Simulation summary

Task: estimate the r2SCAN result for monoclinic Lu2MnHf2N5 (C2/m).
Answer: unit cell volume 242.4 Å³ and number of atoms in the cell 20

Task: estimate the r2SCAN result for cubic LiTiPdIn (F-43m).
Answer: unit cell volume 253.8 Å³ and number of atoms in the cell 16

Task: estimate the r2SCAN+rVV10 result for monoclinic Cu2MgGeSe4 (Pc).
Answer: unit cell volume 357.6 Å³, number of atoms in the cell 16 and volume per atom 22.35 Å³

Q: What does PBE give for orthorhombic Zr3TiO8 (C222)?
A: The cell volume V is 332.7 Å³ and the number of formula units Z is 2.

Q: What does PBEsol give for bcc tantalum?
A: The unit cell volume (2 atoms) is 35.38 Å³ and the volume per atom is 17.69 Å³.

Q: What does GAM give for chalcopyrite copper indium diselenide?
A: The unit cell volume (16 atoms) is 434.2 Å³.

Task: estimate the PBEsol result for tetragonal Ga4SnAs2Se (I-42m).
Answer: unit-cell volume (16 atoms) 393.3 Å³ and volume per atom 24.58 Å³

Task: estimate the r2SCAN+D3(BJ) result for P2S3 (Pmn21).
Answer: conventional cell volume (10 atoms) 247.0 Å³

Task: estimate the r2SCAN result for LiMo3O6 (P6322).
Answer: volume of the unit cell (Z = 2) 224.8 Å³ and volume per atom 11.24 Å³

Task: estimate the PET-OMAD-S (machine-learned potential) result for cubic Cu7In (Fm-3m).
Answer: unit-cell volume 402.1 Å³ and number of formula units Z 4

Q: What does r2SCAN give for tetragonal LaAu2Ge3 (I4/mmm)?
A: The unit-cell volume (Z = 4) is 507.6 Å³.

Task: estimate the r2SCAN result for monoclinic YHfTi2N4 (P2/m).
Answer: volume of the conventional unit cell 89.30 Å³ and number of formula units Z 1